First-principles data

Crystal; Symmetry; Theory; Result
rock-salt cadmium sulfide; Fm-3m, #225; GGA-PBE; "volume of the conventional unit cell 167.7 Å³; number of formula units Z 4; volume per atom 20.97 Å³"
Sn2GaGe2; I4_1/amd, #141; r2SCAN+rVV10; "volume of the conventional unit cell (20 atoms) 543.8 Å³; volume per atom 27.19 Å³"
NbAlO3; P-6m2, #187; r²SCAN; volume of the conventional unit cell (Z = 1) 50.75 Å³
RuAcGe; P4/nmm, #129; r²SCAN; "volume of the conventional unit cell 144.2 Å³; number of atoms in the cell 6; volume per atom 24.04 Å³"
ordered Hf0.25Zr0.75Ge; Cm, #8; PET-OMAD-S (machine-learned potential); "volume of the conventional unit cell 291.5 Å³; number of atoms in the cell 16"
RbHS; R3m; r2SCAN+D3(BJ); volume of the conventional unit cell (hexagonal axes, 9 atoms) 230.9 Å³
RuZr6Si2; P-62m, #189; GGA-PBEsol; "volume of the conventional unit cell (Z = 1) 171.9 Å³; volume per atom 19.10 Å³"
NaKSb2O6; R3, #146; MACE-MPA-0 (machine-learned potential); "volume of the conventional unit cell (hexagonal axes) 451.3 Å³; number of formula units Z 3"